Simulation summary

crystal & space group & method & result \\
\hline
Pt2Au2CdGe & P-6m2 & GGA-PBE & volume of the conventional unit cell 104.3 Å³; number of formula units Z 1 \\
Hf$_{4}$TiN$_{5}$ & R$\bar{3}$m & r²SCAN & volume of the conventional unit cell (hexagonal axes, 30 atoms) 336.0 Å³ \\
Ga3PAsSb & Cm & PET-OMat-S+D3(BJ) (machine-learned potential) & volume of the conventional unit cell 570.4 Å³; number of formula units Z 4 \\
InGa4NAs4 & R3m & HSE06 & volume of the conventional unit cell (hexagonal axes) 639.0 Å³; number of atoms in the cell 30; volume per atom 21.30 Å³ \\